First-principles data

formula	space group	system	theory	remark	result
hafnium-silicon-oxygen glass (16.7 at.% Hf, 16.7 at.% Si and 66.7 at.% O)	-	point defect Hf(Si), site-averaged, E_F at VBM, referenced to hcp Hf and elemental Si	r²SCAN	the same calculation in HSE06 failed its lab check; a learned potential made the glass	formation energy (charge +1) -0.66 eV; formation energy (charge 0) -0.67 eV; formation energy (charge -1) 3.71 eV
SrLaNi2Sb2	P-3m1	-	r²SCAN	-	absorption of a small sphere in water (400 to 700 nm) 21 μm²/μm³; absorption of a small sphere in water (700 to 1350 nm) 8.7 μm²/μm³
monoclinic Ga2CrMoO6 (gallium chromium molybdenum oxide)	C2/c	(001)-oriented surface, terminated by 3 O, with Ga beneath, from the bulk band edges	HSE06	-	surface electron affinity 2.77 eV
CaPd3P	Aea2	-	r²SCAN	-	ratio of the second-greatest to the greatest of the three principal plasma energies 0.93; share of sunlight that a flat surface absorbs 49 %; transmittance of daylight through a film 200 nm thick 0.00 %; plasmonic quality −ε1/ε2 at 555 nm 0.05; reflectance at 555 nm 46 %; contrast of the reflectance between polarisations at 555 nm 8 points